DFT results

With RPBE, we obtain for alpha-ThC2 (space group C2/c) a unit cell volume (Z = 4) of 191.0 Å³ and a volume per atom of 15.92 Å³.
Calculations on orthorhombic In2Ga2P3As (space group Cmm2) with PBEsol yield a unit cell volume of 372.5 Å³ and a number of formula units Z of 2.
Calculations on rhombohedral Ti7Ru6Os3Sb4 (space group R3m) with r2SCAN yield a unit cell volume (hexagonal axes) of 969.6 Å³ and a number of formula units Z of 3.
With HSE06, we obtain for orthorhombic Hf6Nb2CrIn3 (space group Cmmm) a unit cell volume (24 atoms) of 490.4 Å³.